First-principles data

Crystal; Symmetry; Functional; Result
RbCrSe2; R3m; HISS; "volume of the unit cell (hexagonal axes) 296.3 Å³; number of atoms in the cell 12; volume per atom 24.70 Å³"
InAuMg; F4̄3m; PET-OMat-S (machine-learned potential); "volume of the unit cell 278.5 Å³; number of atoms in the cell 12"
Mo3WO12; Cm; PET-MAD-S 1.6 (machine-learned potential); volume of the unit cell (32 atoms) 451.7 Å³
Sc2Y3AlN6; Cmmm; PET-OMAD-S (machine-learned potential); "volume of the unit cell 298.1 Å³; number of atoms in the cell 24"